Calculations on In$_2$Te$_4$TlU in P2/m with r2SCAN+rVV10 yield a ΔE$_{hull}$ of 89 meV per atom, an E$_{coh}$ of 3.51 eV per atom, a total DOS at the Fermi energy of 0.34 per eV per atom, a γ$_{bare}$ of 6.40 mJ/(mol K²), a ρ$_{calc}$ of 7.29 g/cc and a SOC-corrected formation energy of -0.524 eV per atom.